DFT results

With r2SCAN meta-GGA, we obtain for Ca2N2Cl in C2/c a calculated band gap of 0.00 eV.
With r2SCAN+U, we obtain for Co₃Mn₂Cr₃O₁₆ in No. 8 a Bader partial charge averaged over Co sites of 1.68 e, a Bader partial charge averaged over Mn sites of 2.02 e, a Bader partial charge averaged over Cr sites of 2.06 e and a Bader partial charge averaged over O sites of -0.95 e.
With HSE06+BSE, we obtain for La2GaFeO6 in R-3 (remark: not the ground state; doubtful) a binding energy E_bind of the lowest momentum-direct exciton of 0.825 eV, an excitation energy of the lowest-lying bright excitonic state of 3.804 eV and a n_BSE(589 nm) of 2.165.
With r2SCAN meta-GGA, we obtain for calcium thiogallate (CaGa₂S₄) in No. 70 a phonon free energy F_ph(50 K) of 40 meV per atom, a phonon free energy F_ph(100 K) of 37 meV per atom, a phonon free energy F_ph(200 K) of 22 meV per atom, a phonon free energy F_ph(298 K) of -4 meV per atom, a phonon free energy F_ph(600 K) of -122 meV per atom and a phonon free energy F_ph(1000 K) of -338 meV per atom.
Calculations on CuAlZrS₄ in No. 74 with r2SCAN with spin–orbit coupling (remark: The undoped crystal's own electrons and holes change the coefficient by 10 μV/K or more up to 10¹⁸ per cm³ at 300 K, up to 10¹⁹ at 600 K and up to 10²⁰ at 900 K, and the second set's often at heavier doping and lower temperature too. Those values, of which some even have their sign reversed, hang on the gap, and on giving electrons and holes the same relaxation time. r2SCAN usually makes a gap too narrow. HSE06 gives these bands a gap of 0.86 eV) yield an intrinsic electrical conductivity in the a direction divided by the relaxation time at 300 K of 0.043 ×10¹⁸ per Ω m s, an intrinsic electrical conductivity in the a direction divided by the relaxation time at 600 K of 0.95 ×10¹⁸ per Ω m s, an intrinsic electrical conductivity in the a direction divided by the relaxation time at 900 K of 3.2 ×10¹⁸ per Ω m s, an intrinsic b-axis conductivity normalised by the relaxation time τ at 300 K of 0.016 ×10¹⁸ per Ω m s, an intrinsic b-axis conductivity normalised by the relaxation time τ at 600 K of 0.39 ×10¹⁸ per Ω m s and an intrinsic b-axis conductivity normalised by the relaxation time τ at 900 K of 1.6 ×10¹⁸ per Ω m s.
Calculations on As2Te3 in C2/m with vdW-DF2 yield a Poisson's ratio (Hill) of 0.291.
With r2SCAN meta-GGA, we obtain for melt-quenched amorphous Sn₀.₇₅In₀.₁₄W₀.₁₁O₂.₀₄ (remark: a learned potential made the glass) a static dielectric constant ε_0 of 15.553.
With r2SCAN meta-GGA, we obtain for La₃Rh₂Zn₂Si₄ in No. 71 an average interband dielectric loss factor ε″ over the 800–2500 nm band of 27.
With r2SCAN meta-GGA, we obtain for Zr₈AgAuIn₂ in No. 12 (+3% biaxial strain in the (001) plane, other dimensions held) a density of states within about 0.4 eV of the Fermi energy of 0.949 states/eV per atom and a half-trace of the in-plane stress tensor (compression negative) of 5.178 GPa.
Calculations on zinc diphosphide (ZnP₂) in No. 33 with AM05 yield a lowest optical phonon frequency at Γ (imaginary shown as negative) of 82.92 cm⁻¹.
With DFT (PBEsol), we obtain for Sc5Ge4 in Pnma a superconducting critical temperature T_c at μ* = 0.10 of 0.63 K and a superconducting critical temperature T_c at μ* = 0.16 of 0.00 K.
Calculations on MnAl₂Sn in No. 194 with MACE-MPA-0 (machine-learned potential) yield an atomic volume of 16.8 Å³/atom.
Calculations on HfRuNiSi₂ in No. 119 with LDA (VWN) yield a density of states within about 0.2 eV of the Fermi energy of 0.474 states/eV per atom.
Calculations on zirconium tungsten molybdate (ZrWMoO₈) in No. 156 with HSE06 hybrid DFT yield a calculated band gap of 4.76 eV.
Calculations on Ga2SiSe in I-42d (at 600 K) with r2SCAN meta-GGA yield a median mean free path (MFP) of heat-conducting phonons of 51 nm, a median group speed of heat-conducting phonon modes of 2.5 km s⁻¹ and a median relaxation time of heat-carrying phonons of 18 ps.
Calculations on RbCrTeO₆ in No. 149 (at 10 GPa) with r2SCAN+SOC yield a max. atomic spin moment m_s of 1.120 μB and a magnitude of the largest atomic orbital magnetic moment of 0.004 μB.
Calculations on the (110) face of Ca₅Pt₃ in No. 140 (Ca₂Pt₂ termination above 2 Ca and, on the other side, 2 Ca termination above Pt) with r2SCAN meta-GGA yield an average surface energy of the two slab faces of 0.90 J/m2 and an isotropic part of the mean tensile surface stress of 0.0 N/m.
Calculations on the (110) surface of Cu2ScO4 in C2/c (ending in half a plane of Cu over ScO) with r2SCAN meta-GGA yield an E_surf of 1.84 J/m2.
Calculations on τ-MnAl in P4/mmm (double counting: fixed, bands: r2scan, kelvin: 600) with r2SCAN+DMFT at 600 K with a fixed double counting yield a magnetic-ion contribution to the states at the poorer edge of the DMFT gap (0 if there is no gap or a wide band sets it) of 0.00 % and a site-averaged persistent magnetic moment μ_Mn in DMFT of 2.36 μB.
With r2SCAN meta-GGA, we obtain for Ag5Rh2F12 in C2/m a K/μ of 4.89, a v_l of 3.58 km s⁻¹, a speed of sound (transverse waves) of 1.44 km s⁻¹, an average sound speed v_avg of 1.63 km s⁻¹, a Debye temperature of 198 K and a lower limit of lattice thermal conductivity of 0.60 W/mK.
Calculations on Ta₂Nb₅Ga in No. 139 with r2SCAN meta-GGA yield a plasma energy ħω_p of 4.35 eV, a root-mean-square Fermi velocity of 3.30 ×10⁵ m/s, a λ × ρ_0 of 9.18 ×10⁻¹⁶ Ω m², a minimum unscreened plasma frequency of 3.64 eV, a maximum plasma frequency of 4.67 eV and a product of resistivity and electron mean free path along the most favourable axis of 8.17 ×10⁻¹⁶ Ω m².
Calculations on BaSr₂Tl₃S₃Cl₃ in No. 8 (-1% biaxial strain in the (001) plane) with DFT (PBEsol) yield a lowest optical phonon frequency at Γ (imaginary shown as negative) of 43.89 cm⁻¹, an orientationally averaged electronic relative permittivity ε_r,∞ of 4.672 and a directionally averaged long-wavelength refractive index of 2.162.
Experiment gives BaCN2 (phase not stated) a formation enthalpy of -266.9 kJ/mol. With r2SCAN meta-GGA, we obtain for rhombohedral barium cyanamide an enthalpy of formation of -0.89 eV/atom.
Calculations on Ti₂Fe₂CoPtAl₂ in No. 115 with r2SCAN meta-GGA yield a density of states at the Fermi level of 0.33 per eV per atom.
Calculations on Rb₂PbTe₂ in No. 72 (+1.5% biaxial strain in the (001) plane) with MN15-L yield a calculated lowest direct band-gap energy E_dir of 1.563 eV.
Calculations on a 2D slab of TiSn₃S₂Se₆ in No. 8 (1 layer) with r2SCAN+D3(BJ) yield a surface electron affinity of 5.88 eV.
With r2SCAN meta-GGA, we obtain for zinc-blende Si₀.₅Ge₀.₅ a calculated lowest direct band-gap energy E_dir of 2.138 eV.
With r2SCAN meta-GGA, we obtain for Ba2Mg4Sn3Sb in P-4m2 a density of states at the Fermi level of 0.18 per eV per atom.
Calculations on substitutional Be on the Ga or In site at the In₀.₂₅Ga₀.₇₅As/GaAs(001) heterointerface (0.78×10¹⁴ per cm²) with r2SCAN meta-GGA yield an energy to transfer the dopant from the GaAs interior to the interface of -0.09 eV and an energy to transfer the dopant from the In₀.₂₅Ga₀.₇₅As interior to the interface of 0.00 eV.
With r2SCAN+rVV10, we obtain for CsMnP in No. 129 (at 300 K) a median group speed of heat-carrying modes in the direction of poorest heat conduction of 0.89 km s⁻¹ and a median relaxation time τ of the heat carriers in the most thermally resistive direction of 20 ps.
With r2SCAN+rVV10, we obtain for the (116) face of Ni₇InAs₂ in No. 139 (no spin) an E_surf of 1.67 J/m2.
Calculations on HgP₂ in No. 96 with r2SCAN meta-GGA yield a K/μ of 1.94, a v_l of 4.14 km s⁻¹, a speed of sound (transverse waves) of 2.29 km s⁻¹, an average sound speed v_avg of 2.55 km s⁻¹, a Debye temperature of 267 K and a lower limit of lattice thermal conductivity of 0.60 W/mK.